Simulation summary

Q: What does PET-OMat-S (machine-learned potential) give for Ruddlesden-Popper Sr$_{3}$Fe$_{2}$O$_{6}$?
A: The cell volume is 315.9 Å³ and the number of atoms in the cell is 22.

Q: What does r²SCAN give for Th2Pd (I4/mcm)?
A: The unit cell volume is 319.4 Å³, the number of atoms in the cell is 12 and the volume per atom is 26.62 Å³.

Task: estimate the r2SCAN+rVV10 result for HfSbPS6 (P-1).
Answer: unit cell volume (Z = 2) 432.5 Å³ and volume per atom 24.03 Å³

Q: What does rev-vdW-DF2 give for TaTi$_{4}$S$_{7}$Se$_{3}$ (P3m1)?
A: The unit cell volume (Z = 1) is 294.1 Å³.

Task: estimate the r²SCAN result for Fe$_{24}$AsSe$_{3}$S$_{20}$ (Cmm2).
Answer: unit cell volume 1908 Å³ and number of formula units Z 2

Q: What does PBE+D3(BJ) give for Nb$_{2}$Mo$_{2}$Se$_{5}$Te$_{3}$ (Pm)?
A: The unit cell volume is 263.9 Å³, the number of formula units Z is 1 and the volume per atom is 21.99 Å³.

Q: What does PBEsol give for ordered HgTe0.25Se0.25S0.5 (Cm, No. 8)?
A: The volume of the conventional unit cell (16 atoms) is 455.4 Å³.

Task: estimate the r²SCAN result for the francium lithium cadmium oxide FrLiCdO2 (C2/m).
Answer: cell volume V 362.6 Å³ and number of atoms in the cell 20

Task: estimate the LDA result for gallium(III) nitride (GaN) (P$\bar{6}$m2) (remark: doubtful: it relaxed to a cell whose proportions differ from the given one's by over 8%).
Answer: volume of the unit cell (4 atoms) 50.56 Å³

Q: What does r2SCAN+rVV10 give for Nb$_{3}$MoRu (I4mm)?
A: The unit cell volume is 164.9 Å³ and the number of formula units Z is 2.

Task: estimate the HSEsol result for KAlSe$_{2}$ (C2/c).
Answer: conventional cell volume (64 atoms) 1772 Å³

Task: estimate the PET-OMat-S (machine-learned potential) result for Ba2Pd4PGe3 (P4mm).
Answer: cell volume (Z = 1) 211.8 Å³

Q: What does rev-vdW-DF2 give for GeSb2S4 (R3m)?
A: The cell volume (hexagonal axes) is 487.5 Å³, the number of formula units Z is 3 and the volume per atom is 23.21 Å³.

Task: estimate the SevenNet-0+D3(BJ) (machine-learned potential) result for RbCsS (P4/nmm).
Answer: volume of the conventional unit cell 234.1 Å³, number of formula units Z 2 and volume per atom 39.02 Å³

Task: estimate the r2SCAN+rVV10 result for Rb3Au4 (Cmcm).
Answer: unit cell volume 850.1 Å³, number of atoms in the cell 28 and volume per atom 30.36 Å³

Task: estimate the PBEsol result for Zr$_{2}$TeSe (Pmc2$_{1}$).
Answer: conventional cell volume (8 atoms) 175.7 Å³ and volume per atom 21.96 Å³